## BaBiNbO₆ in P-31c, V_O⁰, O-rich growth conditions
r2SCAN results
Δμ<sub>tot</sub>: 0.0 μ_B

## GeSb<sub>4</sub>S<sub>7</sub> in P2<sub>1</sub>/m, neutral germanium monovacancy (V<sub>Ge</sub>), Ge-rich conditions
r²SCAN+rVV10 results
Δμ<sub>tot</sub>: 0.0 μ_B